At the r²SCAN level, cubic SrCa (Fd-3m) shows a total magnetic moment of 0.4 μB per formula unit.
At the r²SCAN level, ullmannite-type IrSbS shows a total magnetic moment of 0.00 μB per formula unit.
According to LAK, FeGeSiO6 (P2) (remark: another spin order may be lower) has a total magnetic moment of 4.00 μB per formula unit.
At the r²SCAN+rVV10 level, monoclinic InSi<sub>2</sub>Sb (P2<sub>1</sub>) shows a total magnetic moment of 0.00 μB per formula unit.
According to r²SCAN, orthorhombic NaPb<sub>2</sub>S<sub>3</sub> (Immm) has a total magnetic moment of 0.00 μB per formula unit.
At the r²SCAN level, KCuHfS3 (Cmcm) shows a total magnetic moment of 0.00 μB per formula unit.
At the r²SCAN level, Ir4Mn (R-3m) (remark: not the ground state) shows a total magnetic moment of 3.65 μB per formula unit.
At the HISS level, tetragonal U<sub>2</sub>O<sub>2</sub>Te (I4/mmm) shows a total magnetic moment of 5.97 μB per formula unit.
According to r²SCAN, trigonal PtFe<sub>5</sub> (P-3m1) has a total magnetic moment of 14.28 μB per formula unit.
According to HSE06, FeTlNa2O4 (P2/m, No. 10) has a total magnetic moment of 0.00 μB per formula unit.
At the r²SCAN level, trigonal BaPtRuO<sub>6</sub> (P312) shows a total magnetic moment of 2.00 μB per formula unit.
At the r²SCAN level, Sc2MgC4 (P2/m) shows a total magnetic moment of 0.00 μB per formula unit.
According to r²SCAN, orthorhombic Na<sub>3</sub>AgS<sub>2</sub> (Ibam) has a total magnetic moment of 0.00 μB per formula unit.
At the r²SCAN level, chalcopyrite AgGaSe<sub>2</sub> shows a total magnetic moment of 0.00 μB per formula unit.
According to vdW-DF3-opt2, rhombohedral Zr<sub>2</sub>CCl<sub>2</sub> (R-3m) has a total magnetic moment of 0.00 μB per formula unit.
According to r²SCAN, cubic Ca<sub>2</sub>RhPdH<sub>6</sub> (Fm-3m) has a total magnetic moment of 0.00 μB per formula unit.
According to r²SCAN, BaPoO3 (Pna21) has a total magnetic moment of 0.00 μB per formula unit.
At the r²SCAN+rVV10 level, monoclinic PbGeS<sub>3</sub> (P2<sub>1</sub>/c) shows a total magnetic moment of 0.00 μB per formula unit.
At the r²SCAN+rVV10 level, LaY3Sb4 (Cmmm) shows a total magnetic moment of 0.00 μB per formula unit.
At the r²SCAN+rVV10 level, FeCuAsI (P21/m) shows a total magnetic moment of 0.00 μB per formula unit.
According to r²SCANh, monoclinic Cu<sub>16</sub>Zn<sub>7</sub>PdSi<sub>8</sub>Te<sub>16</sub>S<sub>16</sub> (P2) has a total magnetic moment of 0.00 μB per formula unit.
At the r²SCAN+rVV10 level, rhombohedral Na<sub>2</sub>OsCl<sub>6</sub> (R-3) (remark: other calculations of this phase find no net moment) shows a total magnetic moment of 2.00 μB per formula unit.
At the HSE06+D3 level, Cd2GeSiAs4 (I-4) shows a total magnetic moment of 0.00 μB per formula unit.
According to r²SCAN, cubic Ru<sub>2</sub>TiGe (Fm-3m) has a total magnetic moment of 0.00 μB per formula unit.
According to r²SCAN, trigonal Sr<sub>3</sub>MgTc<sub>2</sub>O<sub>9</sub> (P-3m1) has a total magnetic moment of 0.00 μB per formula unit.
At the r²SCAN level, tetragonal PrAgAl<sub>3</sub> (I4mm) (remark: 4f moments left out) shows a total magnetic moment of 0.00 μB per formula unit.
According to r²SCAN+rVV10, Fe3Ni3Sb4 (C2/m) (remark: the magnetic order is undecided) has a total magnetic moment of 8.2 μB per formula unit.
According to r²SCAN+U, triclinic Na<sub>2</sub>Li<sub>3</sub>Fe<sub>5</sub>O<sub>10</sub> (P-1) (remark: the magnetic order is undecided) has a total magnetic moment of 22.50 μB per formula unit.
At the r²SCAN level, quaternary Heusler MnCoRhSn shows a total magnetic moment of 5.17 μB per formula unit.
At the r²SCAN level, Ca2C (Pnma) shows a total magnetic moment of 0.00 μB per formula unit.
At the r²SCAN+rVV10 level, monoclinic Sn<sub>4</sub>SCl<sub>6</sub> (Cm) shows a total magnetic moment of 0.00 μB per formula unit.
According to r²SCAN, cubic Mg<sub>2</sub>Ge<sub>3</sub>O<sub>8</sub> (P4<sub>3</sub>32) has a total magnetic moment of 0.00 μB per formula unit.